{"compound": "olivine-type CaMnGeO4", "method": "r2SCAN+U", "magnetic moment [μB/formula unit]": 0.00}
{"compound": "Ba3SrIr2O9", "space_group": "P-3m1, no. 164", "method": "GGA-PBEsol", "total spin moment [μB/formula unit]": 3.95}
{"compound": "MnSn(BO3)2", "space_group": "R-3, no. 148", "method": "r2SCAN+U", "net magnetic moment [μB/formula unit]": 0.00}
{"compound": "Al4As2Se3", "space_group": "P2_1, no. 4", "method": "r2SCAN+rVV10", "magnetic moment per formula unit [μB]": 0.00}
{"compound": "KSc2Sb2", "space_group": "I4/mmm, no. 139", "method": "r2SCAN+rVV10", "remark": "the magnetic order is undecided", "magnetic moment [μB per formula unit]": 0.00}
{"compound": "LiCaPaF8", "space_group": "Pmmm, no. 47", "method": "r²SCAN", "total magnetic moment [μB/formula unit]": 0.00}
{"compound": "Hf4MnCuP2", "space_group": "Pm, no. 6", "method": "r²SCAN", "magnetic moment per formula unit [μB]": 2.38}
{"compound": "rhombohedral CrBr3", "method": "r2SCAN+rVV10", "magnetic moment per formula unit [μB]": 3.0}
{"compound": "MgPt2Cu", "space_group": "P4/mmm, no. 123", "method": "GGA-PBE", "total magnetic moment per formula unit [μB]": 0.00}
{"compound": "SrFeO2Cl", "space_group": "C2/m, no. 12", "method": "r2SCAN+rVV10", "remark": "not the ground state", "net magnetic moment [μB per formula unit]": 5.0}
{"compound": "Ta4Co5Si3", "space_group": "Amm2, no. 38", "method": "r²SCAN", "M_tot per f.u. [μ_B]": 0.78}
{"compound": "CsLiIr4Ge4", "space_group": "P4/mmm, no. 123", "method": "GGA-PBE", "net magnetic moment [μB/formula unit]": 0.00}